Calculated properties

According to r²SCAN+D4+SOC, ThAg2K2S4 [C2/m, No. 12] has a unit-cell volume (18 atoms) of 446.8 Å³.

At the DFT (LDA) level, Ca4Ni [Pm-3m] shows a cell volume (Z = 1) of 156.2 Å³.